Calculated properties

formula  symmetry  method  result
B2O4Zn  Ibam, #72  r2SCAN+rVV10  unit cell volume (28 atoms) 281.7 Å³; volume per atom 10.06 Å³
Ca3Sc2O6  I4/mmm  vdW-DF3-opt1  conventional cell volume 297.1 Å³; number of atoms in the cell 22
Al7AsO48Ta16  Fmmm, #69  DFT (r2SCAN)  cell volume V 3119 Å³; number of formula units Z 4
P2SiZn  P-4m2, #115  DFT (r2SCAN)  cell volume V 75.48 Å³; number of atoms in the cell 4